Formula & Symmetry & Theory & Result \\
\hline
C3H5N5O3Zn & Cc, #9 & r2SCAN+rVV10 and r2SCAN & longitudinal e_max 0.24 C/m²; maximum effective transverse piezoelectric coefficient e31,f 0.59 C/m² \\
AgAlSeS & I2_12_12_1, #24 & DFT (r2SCAN) & longitudinal e_max 0.32 C/m²; hydrostatic charge coefficient dh (absolute value) 0.0 pC/N; (k_t²)_max 1.4 %; maximum effective transverse piezoelectric coefficient e31,f 0.45 C/m² \\
RhAsS & P213 & DFT (r2SCAN) & longitudinal e_max 0.15 C/m²; max. longitudinal piezo coefficient d 0.9 pC/N; maximum shear piezoelectric response d_shear 1.6 pC/N; hydrostatic charge coefficient dh (absolute value) 0.0 pC/N; maximum longitudinal piezoelectric voltage coefficient g33* 5.1 mV m/N; (k_t²)_max 0.0 % \\
Au3TaTe4 & P-43m, #215 & r2SCAN+rVV10 and r2SCAN & longitudinal e_max 0.18 C/m²; max. longitudinal piezo coefficient d 5.3 pC/N; maximum shear piezoelectric response d_shear 9.2 pC/N; hydrostatic charge coefficient dh (absolute value) 0.0 pC/N; maximum longitudinal piezoelectric voltage coefficient g33* 55.6 mV m/N; (k_t²)_max 0.6 % \\
Gd3NbO7 & C222_1, #20 & DFT-PBEsol & longitudinal e_max 0.25 C/m²; max. longitudinal piezo coefficient d 1.8 pC/N; maximum shear piezoelectric response d_shear 8.6 pC/N; hydrostatic charge coefficient dh (absolute value) 0.0 pC/N; maximum longitudinal piezoelectric voltage coefficient g33* 6.6 mV m/N; (k_t²)_max 0.1 % \\
thiogallate-type cadmium aluminum selenide & - & r2SCAN+rVV10 and r2SCAN & longitudinal e_max 0.25 C/m²; max. longitudinal piezo coefficient d 4.2 pC/N; maximum shear piezoelectric response d_shear 8.3 pC/N; hydrostatic charge coefficient dh (absolute value) 0.0 pC/N; maximum longitudinal piezoelectric voltage coefficient g33* 55.3 mV m/N; (k_t²)_max 1.0 % \\
ScSnMoO6 & P4_2nm, #102 & PBEsol+U & longitudinal e_max 0.70 C/m²; max. longitudinal piezo coefficient d 2.1 pC/N; maximum shear piezoelectric response d_shear 2.3 pC/N; hydrostatic charge coefficient dh (absolute value) 1.5 pC/N; maximum longitudinal piezoelectric voltage coefficient g33* 10.6 mV m/N; (k_t²)_max 0.7 % \\
Sr2MnZrS5 & Cmc2_1, #36 & r2SCAN and PBEsol+U & longitudinal e_max 0.95 C/m²; max. longitudinal piezo coefficient d 21.7 pC/N; maximum shear piezoelectric response d_shear 18.4 pC/N; hydrostatic charge coefficient dh (absolute value) 16.9 pC/N; maximum longitudinal piezoelectric voltage coefficient g33* 118 mV m/N; (k_t²)_max 9.8 % \\